1. Ge$_2$SiN$_4$ (R3m, No. 160): r2SCAN frequency of the lowest Γ-point optical mode (negative values denote imaginary frequencies) 152.9 cm-1, average lattice thermal conductivity at 300 K 43.82 W/m-K, phonon thermal conductivity perpendicular to the c-axis at 300 K 43.61 W/m-K, average κ$_L$ at 300 K (isotopically pure) 46.17 W/m-K
2. HfAlC$_2$ (P4/mmm, No. 123): PET-OMat-S (machine-learned potential) frequency of the lowest Γ-point optical mode (negative values denote imaginary frequencies) 189.4 cm-1
3. PdSnS2 (R-3m): PET-OMAD-S (machine-learned potential) frequency of the lowest Γ-point optical mode (negative values denote imaginary frequencies) 99.47 cm-1
4. AlBAs$_2$ (P$\bar{4}$m2, No. 115), +0.75% biaxial strain in the (001) plane: PBEsol frequency of the lowest Γ-point optical mode (negative values denote imaginary frequencies) 72.09 cm-1
5. Mg$_2$Cl$_3$Br (Pmm2, No. 25): rVV10 frequency of the lowest Γ-point optical mode (negative values denote imaginary frequencies) 48.86 cm-1
6. MgHfPd$_2$ (Fm$\bar{3}$m, No. 225): PBEsol frequency of the lowest Γ-point optical mode (negative values denote imaginary frequencies) 102.9 cm-1
7. Ag$_2$SnSTe$_2$ (P3m1, No. 156): PBEsol frequency of the lowest Γ-point optical mode (negative values denote imaginary frequencies) 32.47 cm-1
8. NaBeSb (P$\bar{6}$m2, No. 187): PET-OMAD-S (machine-learned potential) frequency of the lowest Γ-point optical mode (negative values denote imaginary frequencies) 110.0 cm-1